We ran r2SCAN+rVV10 on the 151Eu Mössbauer parameters of Bi2 Eu1 Pd2 (space group P4/nmm, No. 129) and found that its Eu IS vs. EuF3 is -11.9 mm/s, its europium nuclear quadrupole coupling e²Qq is 1.97 mm/s, its zz component of the Eu electric-field-gradient tensor in its principal axis system is 1.57 ×10²¹ V/m² and its EFG asymmetry parameter η at the Eu site is 0.10.